DFT results

Formula & Space group & System & Theory & Remark & Result \\
\hline
cubic Al$_2$Co$_6$Y$_3$ & Im$\bar{3}$m & - & DFT-r2SCAN & - & V$_{zz}$ at the Al nucleus 1.95 ×10²¹ V/m²; Al-site field-gradient asymmetry parameter 0.00; absolute value of the nuclear quadrupole coupling constant of aluminum 6.90 MHz; highest NQR transition frequency for Al 2.07 MHz \\
Ba2Si3O8 & P21/c & - & r²SCAN shifted to the HSE06 gap & - & direct-transition absorption onset at α = 1 × 10⁴ cm⁻¹ 6.93 eV; computed absorption onset relative to the band gap 0.63 eV; direct-transition absorption onset at α = 10 × 10⁴ cm⁻¹ 7.81 eV; α$_{direct}$ at λ = 589 nm 0.00 per μm; ideal solar cell efficiency for a 0.5 μm thick absorber with direct absorption only 0.0 % \\
monoclinic Mg$_4$O$_5$Zn & C2/m & samarium-on-zinc substitution (SmZn), in the growth that favours it most & r²SCAN with HSE06 band edges & further charges may be stable & midgap formation energy 1.86 eV \\
tetragonal DyO$_4$V$_2$ & I4$_1$md & - & r²SCAN+U & - & ΔE$_f$ -2.9 eV per atom \\
tetragonal As$_2$GeZn & P$\bar{4}$m2 & n-type conduction & r²SCAN with spin–orbit coupling & The undoped crystal's own electrons and holes change the coefficient by 10 μV/K or more up to 10¹⁹ per cm³ at 300 K, up to 10²⁰ at 600 K and up to 10²⁰ at 900 K, and the second set's often at heavier doping and lower temperature too. Those values hang on the overlap, and on giving electrons and holes the same relaxation time. r2SCAN can close a real gap & max. power factor/τ (T = 300 K) 3.9 ×10¹⁰ W/(m K² s); max. power factor/τ (T = 600 K) 18 ×10¹⁰ W/(m K² s); max. power factor/τ (T = 900 K) 40 ×10¹⁰ W/(m K² s) \\
trigonal CF$_2$Sc$_2$ & P$\bar{3}$m1 & - & r²SCAN with spin–orbit coupling & - & valence-band spin-splitting energy 0.00 meV; k-linear spin-splitting coefficient of the valence band 0.00 eV Å; spin-splitting energy ΔE (CB) 0.00 meV; conduction band spin splitting parameter α$_c$ 0.00 eV Å \\
trigonal ClLaNiO$_6$ & P312 & - & CHGNet 0.3.0 (machine-learned potential) & not the ground state & lowest zone-center optical phonon frequency (negative if imaginary) 86.40 cm-1 \\
monoclinic BiMnPd$_4$ & C2/m & - & DFT-r2SCAN & - & modulus of rigidity 27.4 GPa; Young modulus 77.1 GPa; transverse contraction ratio 0.41; theoretical density 11.5 g/cm³; B 135 GPa; Ranganathan–Ostoja-Starzewski anisotropy index 2.7 \\